Computed values

Task: estimate the r²SCAN, harmonic result for orthorhombic InBe2SbN4 in #31.
Answer: ratio of the lowest phonon gap's upper edge to its lower (1 if there is no gap) by r2SCAN 1.3, zero-point energy by r2SCAN 86.1 meV per atom and vibrational entropy at 298 K by r2SCAN 114.4 J/(mol K)

Task: estimate the PBEsol+DMFT result for trigonal TiHf2Se3Te3 in #156 (at 0.5 GPa).
Answer: electronic heat capacity coefficient γ 5.400 mJ/(mol K²)

Q: What does DFT-r2SCAN give for Sc4RuAl3 in P4/mmm?
A: The vibrational entropy (50 K) is 12.8 J/(mol K), the vibrational entropy (100 K) is 56.0 J/(mol K), the vibrational entropy (200 K) is 148.0 J/(mol K), the vibrational entropy (298 K) is 216.8 J/(mol K), the vibrational entropy (600 K) is 349.6 J/(mol K) and the vibrational entropy (1000 K) is 449.6 J/(mol K).

Q: What does PBEsol+DMFT at 600 K with a fixed double counting give for trigonal Cu6NiCo2 in #164 (double counting: fixed, bands: pbesol, kelvin: 600)?
A: The magnetic ions' share of the states at the poorer edge of the gap by DMFT, taken as 0 if there is no gap or a wide band sets it is 0.00 % and the electronic heat capacity coefficient by DMFT is 81 mJ/(mol K²).

Q: What does DFT-r2SCAN give for orthorhombic ordered Sr0.5Ca2.5Mg in #71?
A: The energy above hull is 81 meV/atom, the cohesive energy is 1.92 eV/atom, the states at Fermi level is 1.07 per eV per atom, the unenhanced Sommerfeld coefficient is 10.12 mJ/(mol K²) and the density is 1.75 g/cm³.

Task: estimate the PBEsol+DMFT result for monoclinic Pt6W3Cr2V in #12.
Answer: electronic heat capacity coefficient γ 80.45 mJ/(mol K²)

Task: estimate the DFT-r2SCAN result for monoclinic Ti2PuNa3S6 in #12.
Answer: energy above hull 30 meV/atom, cohesive energy 4.48 eV/atom, states at Fermi level 0.20 per eV per atom, unenhanced Sommerfeld coefficient 5.5 mJ/(mol K²), density 4.11 g/cm³ and formation energy with spin-orbit coupling -1.682 eV/atom

Task: estimate the DFT-r2SCAN result for Ti2RhPdAl2 in P-6m2.
Answer: energy above hull 41 meV/atom, cohesive energy 5.11 eV/atom, states at Fermi level 0.57 per eV per atom, unenhanced Sommerfeld coefficient 8.10 mJ/(mol K²) and density 6.66 g/cm³

Q: What does DFT-r2SCAN give for monoclinic In3Cu in #11?
A: The energy above hull is 75 meV/atom, the cohesive energy is 2.76 eV/atom, the states at Fermi level is 0.39 per eV per atom, the unenhanced Sommerfeld coefficient is 3.64 mJ/(mol K²) and the density is 7.86 g/cm³.

Q: What does DFT-r2SCAN give for Fe4CoAl in P4/mmm?
A: The energy above hull is 74 meV/atom, the cohesive energy is 4.63 eV/atom, the states at Fermi level is 0.59 per eV per atom, the unenhanced Sommerfeld coefficient is 8.28 mJ/(mol K²) and the density is 7.21 g/cm³.

Task: estimate the DFT-r2SCAN result for SrCa3Pd4 in P4/mmm.
Answer: energy above hull 41 meV/atom, cohesive energy 3.67 eV/atom, states at Fermi level 0.35 per eV per atom, unenhanced Sommerfeld coefficient 6.72 mJ/(mol K²) and density 5.84 g/cm³

Task: estimate the PBEsol+DMFT result for trigonal TiTa4CN4 in #156.
Answer: electronic heat capacity coefficient γ 14.21 mJ/(mol K²)

Q: What does r²SCAN+rVV10 give for monoclinic ZnSr2SbP in #11?
A: The vibrational entropy (50 K) is 30.0 J/(mol K), the vibrational entropy (100 K) is 80.0 J/(mol K), the vibrational entropy (200 K) is 151.0 J/(mol K), the vibrational entropy (298 K) is 197.5 J/(mol K), the vibrational entropy (600 K) is 282.5 J/(mol K) and the vibrational entropy (1000 K) is 345.5 J/(mol K).

Q: What does r²SCAN+rVV10 give for Tl2Po5 in C2/m?
A: The energy above hull is 38 meV/atom, the cohesive energy is 2.51 eV/atom, the states at Fermi level is 0.40 per eV per atom, the unenhanced Sommerfeld coefficient is 6.65 mJ/(mol K²), the density is 9.26 g/cm³ and the formation energy with spin-orbit coupling is -0.036 eV/atom.

Task: estimate the DFT-r2SCAN result for hexagonal Ta2CP in #194.
Answer: energy above hull 23 meV/atom, cohesive energy 7.56 eV/atom, states at Fermi level 0.29 per eV per atom, unenhanced Sommerfeld coefficient 2.76 mJ/(mol K²), density 12.48 g/cm³ and formation energy with spin-orbit coupling -0.828 eV/atom

Q: What does PET-OMAD-S (machine-learned potential) give for LaSc2In2N5 in C2/m?
A: The lowest optical phonon at the zone centre (negative if imaginary) is 55.99 cm⁻¹, the mean linear thermal expansion coefficient at 300 K is 20.72 10⁻⁶/K, the mean Grüneisen parameter at 300 K is 3.409, the heat capacity at constant pressure at 300 K is 221.1 J/(mol K) and the entropy at 298.15 K is 235.2 J/(mol K).

Task: estimate the DFT-r2SCAN result for orthorhombic MoW14Ta in #65.
Answer: energy above hull 4 meV/atom, cohesive energy 7.85 eV/atom, states at Fermi level 0.35 per eV per atom, unenhanced Sommerfeld coefficient 13.0 mJ/(mol K²), density 18.5 g/cm³ and formation energy with spin-orbit coupling -0.030 eV/atom

Task: estimate the DFT-r2SCAN result for rhombohedral In3La2Sr2 in #166.
Answer: energy above hull 83 meV/atom, cohesive energy 3.14 eV/atom, states at Fermi level 0.77 per eV per atom, unenhanced Sommerfeld coefficient 12.81 mJ/(mol K²) and density 5.28 g/cm³

Q: What does DFT-r2SCAN give for orthorhombic ordered Sr0.5Ca0.5Zn5 in #47?
A: The energy above hull is 12 meV/atom, the cohesive energy is 1.80 eV/atom, the states at Fermi level is 0.32 per eV per atom, the unenhanced Sommerfeld coefficient is 4.50 mJ/(mol K²) and the density is 6.14 g/cm³.

Q: What does DFT-r2SCAN give for tetragonal GaAu7Ba2 in #115?
A: The energy above hull is 68 meV/atom, the cohesive energy is 3.61 eV/atom, the states at Fermi level is 0.31 per eV per atom, the unenhanced Sommerfeld coefficient is 7.4 mJ/(mol K²), the density is 11.78 g/cm³ and the formation energy with spin-orbit coupling is -0.524 eV/atom.

Q: What does DFT-r2SCAN give for orthorhombic Ni6SrP2 in #65?
A: The energy above hull is 91 meV/atom, the cohesive energy is 4.51 eV/atom, the states at Fermi level is 0.65 per eV per atom, the unenhanced Sommerfeld coefficient is 13.77 mJ/(mol K²) and the density is 6.59 g/cm³.

Task: estimate the PBEsol+DMFT result for cubic AlNiCoNb in #216.
Answer: electronic heat capacity coefficient γ 17.684 mJ/(mol K²)

Q: What does DFT-r2SCAN give for tetragonal In5Hf4Mg in #123?
A: The energy above hull is 35 meV/atom, the cohesive energy is 4.14 eV/atom, the states at Fermi level is 0.46 per eV per atom, the unenhanced Sommerfeld coefficient is 10.9 mJ/(mol K²), the density is 10.12 g/cm³ and the formation energy with spin-orbit coupling is -0.222 eV/atom.

Q: What does DFT-r2SCAN give for orthorhombic RhSrGe2 in #63?
A: The energy above hull is 49 meV/atom, the cohesive energy is 4.44 eV/atom, the states at Fermi level is 0.45 per eV per atom, the unenhanced Sommerfeld coefficient is 4.28 mJ/(mol K²) and the density is 6.60 g/cm³.

Q: What does DFT-r2SCAN give for CrB-type vanadium monoboride (VB)?
A: The isochoric heat capacity (50 K) is 0.8 J/(mol K), the isochoric heat capacity (100 K) is 6.8 J/(mol K), the isochoric heat capacity (200 K) is 22.4 J/(mol K), the isochoric heat capacity (298 K) is 32.6 J/(mol K), the isochoric heat capacity (600 K) is 44.2 J/(mol K) and the isochoric heat capacity (1000 K) is 47.8 J/(mol K).
Experiment gives it a heat capacity of 36.02 J/(mol K) (298 K).

Task: estimate the DFT-r2SCAN result for trigonal Pt4Rh7Ru in #164.
Answer: energy above hull 23 meV/atom, cohesive energy 5.60 eV/atom, states at Fermi level 1.37 per eV per atom, unenhanced Sommerfeld coefficient 38.9 mJ/(mol K²), density 15.55 g/cm³ and formation energy with spin-orbit coupling -0.009 eV/atom

Q: What does DFT-r2SCAN give for Ni4InSb in Cmcm?
A: The energy above hull is 27 meV/atom, the cohesive energy is 4.07 eV/atom, the states at Fermi level is 0.55 per eV per atom, the unenhanced Sommerfeld coefficient is 7.74 mJ/(mol K²), the density is 9.30 g/cm³ and the formation energy with spin-orbit coupling is -0.139 eV/atom.

Task: estimate the DFT-r2SCAN result for Sc5Au2Si2 in Cmce.
Answer: energy above hull 24 meV/atom, cohesive energy 4.85 eV/atom, states at Fermi level 0.69 per eV per atom, unenhanced Sommerfeld coefficient 14.76 mJ/(mol K²), density 6.28 g/cm³ and formation energy with spin-orbit coupling -0.834 eV/atom

Q: What does DFT-r2SCAN give for rhombohedral Zr8C5N3 in #166?
A: The energy above hull is 6 meV/atom, the cohesive energy is 7.53 eV/atom, the states at Fermi level is 0.23 per eV per atom, the unenhanced Sommerfeld coefficient is 8.6 mJ/(mol K²) and the density is 6.80 g/cm³.

Q: What does DFT-PBEsol give for orthorhombic Cu2CaSi2 in #69?
A: The mean linear thermal expansion coefficient at 300 K is 12.68 10⁻⁶/K, the mean Grüneisen parameter at 300 K is 1.619, the heat capacity at constant pressure at 300 K is 115.95 J/(mol K) and the entropy at 298.15 K is 140.00 J/(mol K).

Task: estimate the DFT-r2SCAN result for hcp gold (Au).
Answer: lowest optical phonon at the zone centre (negative if imaginary) 34.27 cm⁻¹, mean linear thermal expansion coefficient at 300 K 18.00 10⁻⁶/K, mean Grüneisen parameter at 300 K 3.523, heat capacity at constant pressure at 300 K 26.20 J/(mol K) and entropy at 298.15 K 50.60 J/(mol K)
Experiment gives Au (Fm-3m) a Grüneisen parameter of 3.05 (at normal volume (V/V0 = 1)) and a heat capacity of 25.6 J/(mol K) (300 K). Experiment gives Au (fcc, Fm-3m) a standard entropy of 47.4 J/(mol K) (298.15 K). Experiment gives Au (phase not stated) a linear thermal expansion coefficient of 14.2 10⁻⁶/K (mean, mostly over 0-100 C).

Q: What does DFT-r2SCAN give for cubic CrCu3S4 in #215?
A: The energy above hull is 46 meV/atom, the cohesive energy is 3.87 eV/atom, the states at Fermi level is 0.29 per eV per atom, the unenhanced Sommerfeld coefficient is 5.52 mJ/(mol K²) and the density is 3.95 g/cm³.